Computed values

BaZn3 in P63/mmc by r2SCAN meta-GGA => volume of the unit cell 205.4 Å³, number of atoms in the cell 8